DFT results

r2SCAN+rVV10 run on Ga2GeTe (I-42d) finished: modulus of rigidity (G) = 34 GPa, Young's modulus of elasticity = 84 GPa
r²SCAN run on IrLaSbO6 (P312) finished: modulus of rigidity (G) = 52.8 GPa, Young's modulus of elasticity = 141 GPa, Poisson coefficient = 0.34, mass density = 7.25 g/cm³, B = 141 GPa, universal anisotropy index A^U = 0.65